| Crystal | Space group | Method | RPA formation energy per N atom [eV] |
|---|---|---|---|
| BaSiN2 | Cmce, orthorhombic | derived from the RPA on formation and cohesion (on PBEsol's orbitals) | -2.52 |